Calculated properties

TaCo2Al5 (I4/mmm); DFT (r2SCAN); cell volume V 215.8 Å³; number of formula units Z 2; volume per atom 13.49 Å³